## Ca1 O5 V2 (Pmmn)
PBEsol+DMFT at 600 K, paramagnetic results
highest DMFT-calculated instantaneous local moment along the quantization axis: 1.58 μ_B
largest long-lived local moment along one axis in paramagnetic DMFT: 1.00 μ_B
paramagnetic bandgap Eg calculated with DMFT: 0.8 eV

## rutile manganese(II) fluoride (P42/mnm)
PBEsol+DMFT at 600 K, paramagnetic results
highest DMFT-calculated instantaneous local moment along the quantization axis: 4.93 μ_B
largest long-lived local moment along one axis in paramagnetic DMFT: 4.92 μ_B
paramagnetic bandgap Eg calculated with DMFT: 5.72 eV
observed: band gap 9.0 eV (rutile)